At the r2SCAN level, Sr2Au6Al3 (R-3c) shows a D(EF) with spin-orbit interaction of 0.38 per eV per atom.